Calculated properties

Calculations on monoclinic Li1 Na4 O6 Os1 (space group #12) with r2SCAN meta-GGA yield an energy above hull (E_hull) of 7 meV atom⁻¹, an energy of cohesion of 4.25 eV/atom, a crystallographic density Dx of 4.72 g/cm^3 and a formation energy with SOC of -1.662 eV/atom.